Simulation summary

r2SCAN + spin-orbit coupling run on Ag2MgSiSe4 [I-42m] finished: intrinsic a-axis thermopower at 900 K = -496 uV/K, Seebeck coefficient S_c of the undoped material at 900 K = -616 uV/K